{"compound": "Ti3Ga", "space_group": "Pm-3n", "method": "PET-OMAD-S (machine-learned potential)", "volume of the unit cell (8 atoms) [Å³]": 124.7}
{"compound": "B2 YRh", "method": "r2SCAN", "volume of the unit cell [Å³]": 40.05, "number of formula units Z": 1}
{"compound": "PtAu", "space_group": "P4/mmm", "method": "LDA", "volume of the unit cell (Z = 1) [Å³]": 31.42}
{"compound": "wurtzite ZnSe", "space_group": "P6_3mc", "method": "PET-OMAD-S (machine-learned potential)", "volume of the unit cell [Å³]": 89.50, "number of formula units Z": 2}
{"compound": "Pb2SnTiO6", "space_group": "R3m", "method": "SevenNet-l3i5 (machine-learned potential)", "volume of the unit cell (hexagonal axes, 30 atoms) [Å³]": 405.8}
{"compound": "C20H36N6NiS2", "space_group": "P-1", "method": "r²SCAN+rVV10", "volume of the unit cell (65 atoms) [Å³]": 543.4}
{"compound": "CaF2", "space_group": "Fm-3m", "method": "BEEF-vdW", "volume of the unit cell [Å³]": 172.1, "number of atoms in the cell": 12}
{"compound": "Ca4LaBiTa2O12", "space_group": "P2_1", "method": "r2SCAN", "volume of the unit cell (Z = 2) [Å³]": 543.6}
{"compound": "CaMgTe2O8", "space_group": "P-3m1", "method": "r2SCAN", "volume of the unit cell (Z = 1) [Å³]": 183.4}
{"compound": "L12 TaCo3", "space_group": "Pm-3m", "method": "r2SCAN", "volume of the unit cell (Z = 1) [Å³]": 47.28}
{"compound": "Hf6CSb", "space_group": "R-3", "method": "HISS", "volume of the unit cell (hexagonal axes, 24 atoms) [Å³]": 482.0}
{"compound": "In7GaTe3Se5", "space_group": "P3m1", "method": "HSE06+D3", "volume of the unit cell (16 atoms) [Å³]": 509.7, "volume per atom [Å³]": 31.86}
{"compound": "Ba3GeAlSn2", "space_group": "Imm2", "method": "r2SCAN", "volume of the unit cell (14 atoms) [Å³]": 491.1, "volume per atom [Å³]": 35.08}
{"compound": "MgYPd4Sn2", "space_group": "R-3m", "method": "PBEsol", "volume of the unit cell (hexagonal axes) [Å³]": 424.9, "number of atoms in the cell": 24}
{"compound": "zinc-blende InAs", "space_group": "F-43m", "method": "r²SCAN+rVV10", "volume of the unit cell (Z = 4) [Å³]": 225.1}
{"compound": "SrTcN3", "space_group": "C2/c", "method": "r2SCAN", "volume of the unit cell (40 atoms) [Å³]": 663.2, "volume per atom [Å³]": 16.58}
{"compound": "SnGeAs2", "space_group": "I-42d", "method": "MS1", "volume of the unit cell (16 atoms) [Å³]": 399.6}
{"compound": "Ag3Cu", "space_group": "P4/mmm", "method": "r²SCAN+SOC", "volume of the unit cell [Å³]": 63.31, "number of atoms in the cell": 4, "volume per atom [Å³]": 15.83}
{"compound": "K3RbBeAs2", "space_group": "R3m", "method": "SevenNet-l3i5+D3(BJ) (machine-learned potential)", "volume of the unit cell (hexagonal axes, 21 atoms) [Å³]": 727.5}
{"compound": "Cs4IBr3", "space_group": "Im-3m", "method": "PBEsol", "volume of the unit cell (16 atoms) [Å³]": 647.6, "volume per atom [Å³]": 40.48}
{"compound": "Cs4BeAs2", "space_group": "R-3m", "method": "PBE0+SOC", "volume of the unit cell (hexagonal axes) [Å³]": 915.6, "number of formula units Z": 3}
{"compound": "UO2Cl", "space_group": "Cmmm", "method": "r²SCAN+rVV10", "volume of the unit cell (Z = 4) [Å³]": 370.9}
{"compound": "Fe2NiRhSbAs7", "space_group": "P1", "method": "r2SCAN", "volume of the unit cell [Å³]": 199.9, "number of atoms in the cell": 12}
{"compound": "LiTl2CuTe2", "space_group": "Pmn21", "method": "r²SCAN+rVV10", "volume of the unit cell [Å³]": 303.2, "number of formula units Z": 2}